First-principles data

When Ba2Mn(AsO4)2 (space group P21/c) is calculated with HSE06, the calculated band gap is 4.07 eV.